Computed values

- TiVAl6 [P4/mmm]: DFT (r2SCAN) reflectance at 450 nm 47 %, reflectance at 550 nm 54 %, reflectance at 633 nm 52 %, reflectance at 650 nm 52 %
- CaIn2Ga4 [Cmcm]: DFT (r2SCAN) reflectance at 450 nm 67 %, reflectance at 550 nm 68 %, reflectance at 633 nm 67 %, reflectance at 650 nm 66 %
- La4Ni2Hg3 [P2/m]: DFT (r2SCAN) reflectance at 450 nm 49 %, reflectance at 550 nm 57 %, reflectance at 633 nm 58 %, reflectance at 650 nm 58 %
- Ti₃MoN₄ [Pm3̄m]: DFT (r2SCAN) reflectance at 450 nm 48 %, reflectance at 550 nm 75 %, reflectance at 633 nm 82 %, reflectance at 650 nm 83 %
- CaCuGe3 [P2/m]: DFT (r2SCAN) reflectance at 450 nm 54 %, reflectance at 550 nm 55 %, reflectance at 633 nm 54 %, reflectance at 650 nm 54 %
- ScMgRh4Al2 [P4/mmm]: DFT (r2SCAN) reflectance at 450 nm 38 %, reflectance at 550 nm 56 %, reflectance at 633 nm 55 %, reflectance at 650 nm 55 %
- CaEuPd4Tl2 [P-6m2]: DFT (r2SCAN) reflectance at 450 nm 47 %, reflectance at 550 nm 53 %, reflectance at 633 nm 58 %, reflectance at 650 nm 61 %
- PrNiP [P6₃/mmc]: DFT (r2SCAN) reflectance at 450 nm 30 %, reflectance at 550 nm 35 %, reflectance at 633 nm 39 %, reflectance at 650 nm 41 %
- PrCuSb2 [P4/nmm]: DFT (r2SCAN) reflectance at 450 nm 47 %, reflectance at 550 nm 47 %, reflectance at 633 nm 49 %, reflectance at 650 nm 49 %
- V₅Mo [P3̄m1]: DFT (r2SCAN) reflectance at 450 nm 54 %, reflectance at 550 nm 55 %, reflectance at 633 nm 57 %, reflectance at 650 nm 58 %
- Hf₂PdSb [P2₁/m]: DFT (r2SCAN) reflectance at 450 nm 41 %, reflectance at 550 nm 42 %, reflectance at 633 nm 44 %, reflectance at 650 nm 44 %
- TiCoIr₂ [P4/mmm]: DFT (r2SCAN) reflectance at 450 nm 64 %, reflectance at 550 nm 59 %, reflectance at 633 nm 56 %, reflectance at 650 nm 56 %
- LaScPd₂ [R3̄m]: DFT (r2SCAN) reflectance at 450 nm 42 %, reflectance at 550 nm 50 %, reflectance at 633 nm 59 %, reflectance at 650 nm 59 %
- Ba₂AgAuZn [P2₁/m]: DFT (r2SCAN) reflectance at 450 nm 47 %, reflectance at 550 nm 59 %, reflectance at 633 nm 60 %, reflectance at 650 nm 61 %
- LaAg4Au [F-43m]: DFT (r2SCAN) reflectance at 450 nm 55 %, reflectance at 550 nm 46 %, reflectance at 633 nm 60 %, reflectance at 650 nm 61 %
- BaCaRu₂Ge₂ [P4mm]: DFT (r2SCAN) reflectance at 450 nm 37 %, reflectance at 550 nm 41 %, reflectance at 633 nm 42 %, reflectance at 650 nm 40 %
- Pd3Ag2Sn [Cmmm]: DFT (r2SCAN) reflectance at 450 nm 55 %, reflectance at 550 nm 58 %, reflectance at 633 nm 59 %, reflectance at 650 nm 60 %
- cubic BaFeO₃ [Pm3̄m]: r2SCAN+U reflectance at 450 nm 37 %, reflectance at 550 nm 23 %, reflectance at 633 nm 29 %, reflectance at 650 nm 30 %
- Pt2Te [P63/mmc]: DFT (r2SCAN) reflectance at 450 nm 55 %, reflectance at 550 nm 62 %, reflectance at 633 nm 67 %, reflectance at 650 nm 67 %
- CaPtGeSi [Cmcm]: DFT (r2SCAN) reflectance at 450 nm 41 %, reflectance at 550 nm 36 %, reflectance at 633 nm 43 %, reflectance at 650 nm 46 %
- Pd₃Ga [Cmcm]: DFT (r2SCAN) reflectance at 450 nm 55 %, reflectance at 550 nm 60 %, reflectance at 633 nm 62 %, reflectance at 650 nm 63 %
- RbCuPtSe₃ [P2₁/m]: r2SCAN+rVV10 reflectance at 450 nm 29 %, reflectance at 550 nm 36 %, reflectance at 633 nm 41 %, reflectance at 650 nm 40 %
- B19 WIr: DFT (r2SCAN) reflectance at 450 nm 54 %, reflectance at 550 nm 51 %, reflectance at 633 nm 47 %, reflectance at 650 nm 47 %
- Rh₂AgZn₃ [P4/mmm]: DFT (r2SCAN) reflectance at 450 nm 51 %, reflectance at 550 nm 57 %, reflectance at 633 nm 58 %, reflectance at 650 nm 57 %
- CuSn4S8 [F-43m]: DFT (r2SCAN) reflectance at 450 nm 27 %, reflectance at 550 nm 25 %, reflectance at 633 nm 23 %, reflectance at 650 nm 23 %
- TlRhPaS₃ [Cmcm]: DFT (r2SCAN) reflectance at 450 nm 32 %, reflectance at 550 nm 31 %, reflectance at 633 nm 33 %, reflectance at 650 nm 34 %
- La₃Rh₄Sn₂ [C2/m]: DFT (r2SCAN) reflectance at 450 nm 51 %, reflectance at 550 nm 50 %, reflectance at 633 nm 49 %, reflectance at 650 nm 49 %
- Pd₅AgAs [P4/mmm]: DFT (r2SCAN) reflectance at 450 nm 53 %, reflectance at 550 nm 55 %, reflectance at 633 nm 58 %, reflectance at 650 nm 59 %
- Ta₂V₃Cu [P6₃/mmc]: DFT (r2SCAN) reflectance at 450 nm 54 %, reflectance at 550 nm 58 %, reflectance at 633 nm 56 %, reflectance at 650 nm 57 %
- CaInSb [Cmcm]: r2SCAN+rVV10 reflectance at 450 nm 51 %, reflectance at 550 nm 46 %, reflectance at 633 nm 41 %, reflectance at 650 nm 41 %
- Sr₂ZnGe₂ [C2/m]: DFT (r2SCAN) reflectance at 450 nm 56 %, reflectance at 550 nm 48 %, reflectance at 633 nm 47 %, reflectance at 650 nm 47 %
- YRhSi3 [I4mm]: DFT (r2SCAN) reflectance at 450 nm 55 %, reflectance at 550 nm 54 %, reflectance at 633 nm 56 %, reflectance at 650 nm 56 %